Calculated properties

CsSnH in P21/m was studied in r2SCAN, where its min. optical phonon freq. at Γ (imag. as negative) equals 46.55 cm⁻¹.
BaPtZn2Si in #107 was studied in PBEsol, where its min. optical phonon freq. at Γ (imag. as negative) equals 78.49 cm⁻¹, its basal-plane resistivity due to electron-phonon scattering at room temperature equals 28.07 μΩ·cm, its ρc (phonon-limited, 300 K) equals 19.44 μΩ·cm, its electron-phonon coupling constant λ equals 0.417 and its electron mean free path (EMFP) at room temperature equals 8.304 nm.
AlAsSiSe in #156 (+1% uniaxial strain along [11-20]) was studied in HSE06+D3, where its min. optical phonon freq. at Γ (imag. as negative) equals 68.79 cm⁻¹.
B-tantalum pentoxide in #15 (-1.5% biaxial strain in the (001) plane) was studied in PBEsol, where its min. optical phonon freq. at Γ (imag. as negative) equals 79.92 cm⁻¹, its average high-frequency dielectric constant equals 5.647 and its long-wavelength index of refraction (isotropic average) equals 2.376. In the lab, unstrained Ta2O5 (phase not stated) shows an electronic permittivity of 4.8 and a refractive index of 2.24 (single crystal, at 514.5 nm).
Ra2LaMoO6 in #225 (-1.5% biaxial strain in the (001) plane) was studied in r2SCAN, where its min. optical phonon freq. at Γ (imag. as negative) equals -60.98 cm⁻¹.
Mg2HfS3O in #8 was studied in r2SCAN, where its min. optical phonon freq. at Γ (imag. as negative) equals 87.08 cm⁻¹, its average high-frequency dielectric constant equals 4.488 and its long-wavelength index of refraction (isotropic average) equals 2.119.
LiBO2 in C2/c was studied in MACE-MPA-0+D3(BJ) (machine-learned potential), where its min. optical phonon freq. at Γ (imag. as negative) equals 139.5 cm⁻¹.
Within PBEsol, Lu4Au3Li in #123 (on the lattice of Y4Au3Li) is found to have a min. optical phonon freq. at Γ (imag. as negative) of 31.80 cm⁻¹.